formula & space group & method & result \\
\hline
cubic C₃H₃LiMnO₆ & No. 198 & r²SCAN+U+rVV10 & conventional cell volume (56 atoms) 649.0 Å³; volume per atom 11.59 Å³ \\
hexagonal carborundum (SiC) & No. 187 & SevenNet-0 (machine-learned potential) & conventional cell volume 16.06 Å³; number of atoms in the cell 2 \\